Calculated properties

orthorhombic CoMnB4 (Pmn21, #31)
functional: r2SCAN+rVV10
magnetic moment: 0.00 μB per formula unit

rhombohedral Au18Ba3Rb2 (R-3m, #166)
functional: r2SCAN+rVV10
magnetic moment: 0.00 μB per formula unit

WNiB (Pnma)
functional: PBEsol
magnetic moment: 0.00 μB/formula unit

rhombohedral NaMn3C4O12 (R32, #155)
functional: r2SCAN+U
net moment: 14.0 μB/formula unit

orthorhombic Ir2CoW (Amm2, #38)
functional: r2SCAN
magnetic moment per formula unit: 0.00 μB

KPt2Al2 (I4/mmm)
functional: r2SCAN
net moment: 0.00 μB/formula unit

monoclinic Ga4O2F10 (C2/m, #12)
functional: r2SCAN+rVV10
net moment: 0.00 μB/formula unit

cubic IrNiNa2H6 (Fm-3m, #225)
functional: r2SCAN
remark: the magnetic order is undecided
total magnetic moment per formula unit: 0.00 μB